First-principles data

compound, symmetry, system, functional, remark, magnetic moment [μB/atom]
monoclinic Y3Ga3V2O12, C2/c, -, r2SCAN+U, -, 0.00
orthorhombic VCr5, Cmmm, -, r²SCAN, -, 0.07
monoclinic Ti4NbZn, C2/m, -, r²SCAN, -, 0.00
tetragonal MnGaSn, I4mm, "+1.5% biaxial strain parallel to (001), zero out-of-plane strain", mBEEF, -, 0.00
tetragonal YTi2Al4, I4/mmm, -, r²SCAN, -, 0.00
normal spinel Mg2TiO4, Fd-3m, -, r2SCAN+U, -, 0.00
tetragonal Pb2VO4, I4/mmm, -, r2SCAN+rVV10, -, 0.14
cubic Sc6HfSe8, Fm-3m, -, r²SCAN, -, 0.00
trigonal BaMnPtO6, P312, "(11-20)-oriented surface, 5.1 Å slab", HSE06, "doubtful: the cells may be in different spin or electronic states, so their differences needn't come from the stated change", 0.22
monoclinic Mn2P3, C2/m, -, r²SCAN, -, 0.00
Zr6MnSe2, P-62m, -, r²SCAN, -, 0.22
tetragonal Mn2RuAuSb2, P-4m2, -, PBEsol+SOC, -, 1.18
orthorhombic FeNiCu, Imm2, -, r²SCAN, -, 1.20
orthorhombic Ni4Ta2O9, Pbcn, -, r2SCAN+U, -, 0.00
tetragonal La2Ir3AgAs4, P-4m2, -, r²SCAN, -, 0.00
trigonal CdZn7O8, P3m1, -, HSE06, -, 0.00
orthorhombic Cr2Se2ClI, Pmm2, under biaxial strain of +3% in the (001) plane, r2SCAN+SOC, -, 1.00
monoclinic Fe3PdSb8, P2/m, -, r²SCAN, -, 0.00
monoclinic Hf2NiAs, P21/m, -, r2SCAN+rVV10, -, 0.00
Li2UN2, P-3m1, -, r²SCAN, -, 0.40
monoclinic Cu2Ru3O8, C2/m, -, r²SCAN, -, 0.00
monoclinic Y2GaSi, P21/m, -, r²SCAN, -, 0.00
rhombohedral NdThSbS, R3m, -, r²SCAN, 4f moments left out, 0.00
hexagonal RhPd, P-6m2, at the lattice parameters of PtPd, TM, -, 0.53
VReFe4, F-43m, "+2% biaxial strain in the (001) plane, other dimensions held", LDA, -, 0.53
Sr4NpN4, C2/m, -, r2SCAN+rVV10, -, 0.00
CeSbOSe2, P21/m, -, r²SCAN, -, 0.18
monoclinic Tl2VO4, P21/m, -, r2SCAN+U, -, 0.00
trigonal Cu2ScAlO4, P3, -, r²SCAN, -, 0.00
cubic Sc16Ge7BSe32, P-43m, -, HSEsol, -, 0.00
orthorhombic Ca2VO4, Pbca, -, HSE06, -, 0.00
hexagonal Co2Si, P-62m, -, r²SCAN, -, 0.68